Simulation summary

## SnHgYb [P6₃mc, no. 186]
HSE03 results
mean atomic volume: 26.6 A^3/atom

## Cd₃MgBa₂As₄ [P4̄m2, no. 115]
HSE06+D3 results
calculated bandgap energy: 0.48 eV

## PtPbTeO₆ [P3̄1c, no. 163]
r²SCAN results
electron effective mass: 1.60 m_e

## IrMnLi₂O₆ [C2, no. 5]
r2SCAN+U results
energy above the hull (EAH): 82 meV atom⁻¹
crystal density: 5.66 g/cc
formation energy per atom including spin-orbit coupling: -1.570 eV atom⁻¹

## Pa₃SiN₆ [Cmc2₁, no. 36]
r²SCAN results
magnetic moment per atom: 0.10 μ_B/atom

## MoW₆ [R3̄m, no. 166]
r2SCAN+D4 results
crystal density: 18.00 g/cc
energy relative to competing phases: 2 meV atom⁻¹
DOS(E_F): 0.40 per eV per atom

## PbCuYb [P6₃/mmc, no. 194]
r²SCAN results
5d orbital population per Yb atom (occupied states): 1.9
normalized first moment of the occupied Yb 5d projected density of states about E_F: -3.40 eV
4f orbital population per Yb atom (occupied states): 13.7
normalized first moment of the occupied Yb 4f projected density of states about E_F: -0.31 eV
3d orbital population per Cu atom (occupied states): 9.7
normalized first moment of the occupied Cu 3d projected density of states about E_F: -2.99 eV

## Y₂SrS₃ [P3̄m1, no. 164], P3̄m1 (form 1) before relaxation
PBEsol results
calculated bandgap energy: 0.00 eV

## Al₂ScInO₆ [Cm, no. 8]
PBEsol results
ΔE_f: -2.77 eV atom⁻¹

## RuCo₇ [Fm3̄m, no. 225]
r²SCAN results
reflectivity (450 nm): 59 %
reflectivity (550 nm): 64 %
reflectivity (633 nm): 64 %
reflectivity (650 nm): 65 %

## LaRhAsF [P4/nmm]
PBEsol results
softest optical mode frequency at q = 0 (negative if unstable): 86.92 cm^-1

## TiRb₂F₄Cl₂ [C2/m, no. 12]
r2SCAN+D3(BJ) results
calculated bandgap energy: 3.71 eV

## RuUSb₂ [P4/nmm, no. 129], (001)-oriented surface, top layer a half layer of Sb, then U
r²SCAN results
sphere-integrated magnetic moment of the topmost uranium atoms: 2.36 μB

## NiV₅Nb₃ [Imm2, no. 44]
r²SCAN results
crystal density: 7.491 g/cc
average nearest-neighbor distance ⟨d_NN⟩: 2.610 angstrom
a: 3.153 angstrom
unit-cell edge length b: 9.027 angstrom
c-axis length: 9.224 angstrom
mean distance between the nickel site and the 14 closest atoms: 2.834 angstrom

## GaInRh₂Ba [P4/nmm, no. 129]
r²SCAN results
second-order elastic constant C11: 129 GPa
second-order elastic constant C12: 57.0 GPa
second-order elastic constant C13: 72.2 GPa
second-order elastic constant C33: 121 GPa
second-order elastic constant C44: 25.3 GPa
second-order elastic constant C66: 34.1 GPa

## IrSrGe [P6̄m2, no. 187]
r²SCAN results
mean Bader charge on strontium atoms: 1.42 e
mean Bader charge on iridium atoms: -1.35 e
mean Bader charge on germanium atoms: -0.07 e

## VLiK₂O₄ [C2/m, no. 12], negative charge carriers (e⁻)
HSE06 with spin–orbit coupling results
remark: The electrons are so heavy that they may hop rather than move in bands, which the calculation assumes
thermopower S with 1e+18 carriers/cm³ at 900 K: -855 μV K⁻¹
thermopower S with 1e+19 carriers/cm³ at 900 K: -657 μV K⁻¹
thermopower S with 1e+20 carriers/cm³ at 900 K: -458 μV K⁻¹
thermopower S with 1e+21 carriers/cm³ at 900 K: -260 μV K⁻¹

## CrO₂ [C2/m, no. 12]
r2SCAN+U results
calculated bandgap energy: 0.00 eV

## ZnCaSi [P6₃/mmc, no. 194]
r2SCAN with spin–orbit coupling results
remark: The undoped crystal's own electrons and holes change the coefficient by 10 μV/K or more up to 10²⁰ per cm³ at 300 K, up to 10²⁰ at 600 K and up to 10²⁰ at 900 K, and the second set's often at heavier doping and lower temperature too. Those values, of which some even have their sign reversed, hang on the overlap, and on giving electrons and holes the same relaxation time. r2SCAN can close a real gap. HSE06 gives these bands no gap
300 K conductivity-to-relaxation-time ratio (undoped): 48 ×10¹⁸ per Ω m s
600 K conductivity-to-relaxation-time ratio (undoped): 53 ×10¹⁸ per Ω m s
900 K conductivity-to-relaxation-time ratio (undoped): 61 ×10¹⁸ per Ω m s

## UAgKCl₆ [P3̄1c, no. 163]
r2SCAN+U results
VBM offset between the two spin channels: 0.26 eV
energy of the other spin channel's band edge above the conduction band minimum: 0.90 eV

## Zn₂Cu₉Sr [I4₁/amd, no. 141]
r²SCAN results
crystal density: 7.80 g/cc
energy relative to competing phases: 29 meV atom⁻¹
cohesive energy E_c: 3.37 eV atom⁻¹
DOS(E_F): 0.32 per eV per atom

## SnCoCu₂S₄ [I4̄2m, no. 121]
HSE06+D3 results
remark: D3 may have made this false
m_spin(Co): 2.47 μB

## Ga₂Ru₂La [I4/mmm, no. 139]
r²SCAN results
4s orbital population per Ga atom (occupied states): 1.1
normalized first moment of the occupied Ga 4s projected density of states about E_F: -6.63 eV
4p orbital population per Ga atom (occupied states): 2.1
normalized first moment of the occupied Ga 4p projected density of states about E_F: -2.58 eV

## Zr6PdC4 [Cmcm]
r²SCAN results
ħω_p (intraband, unscreened): 2.71 eV
lowest bare plasma energy over all polarisations: 1.65 eV
energy of the lowest-lying plasmon: 16.07 eV
solar-weighted absorptance of an optically thick sample: 48 %
T_lum (film thickness 10 nm): 34 %
width of the energy range where the principal components of Re ε differ in sign: 0.00 eV

## tetragonal MnPt(001)/tetragonal BaSrTi₂O₆(110) [perovskite (100)]
r2SCAN+rVV10 results
smallest cross-interface atomic separation: 1.97 angstrom
dipole potential step across the interface: 0.36 eV

## Al₄ZnPd₂ [P4/mmm, no. 123]
r²SCAN results
ε_2^inter(0.5 eV): 50
ε_2^inter(0.75 eV): 20
ε_2^inter(1 eV): 18
ε_2^inter(1.25 eV): 16
ε_2^inter(1.5 eV): 13
ε_2^inter(2 eV): 16

## NbRuSr₄O₈ [Cmmm, no. 65]
r²SCAN results
calculated bandgap energy: 0.14 eV

## CoMn [Pm3̄m, no. 221]
r²SCAN results
ΔE_f: -0.12 eV atom⁻¹

## Zn₂Ni₂Ca₃As₄ [P3̄m1, no. 164]
r²SCAN results
zz component of the Zn electric-field-gradient tensor in its principal axis system: 1.80 ×10²¹ V/m²
asymmetry parameter of the electric field gradient at Zn: 0.00
absolute value of eQV_zz/h at the zinc nucleus: 5.32 MHz
highest nuclear quadrupole resonance frequency of zinc: 1.60 MHz

## CoRb₂F₄ [I4/mmm, no. 139], ISPIN = 1
PBEsol results
mean atomic volume: 15.7 A^3/atom

## SrBa₃S₂H₄ [Cm, no. 8]
PBEsol results
mean atomic volume: 23.8 A^3/atom

## Cu4HfTe4 [I-42m]
r2SCAN+rVV10 results
valence-band hole effective mass within the ab plane: 0.70 m_e
hole effective mass along the c axis: 1.1 m_e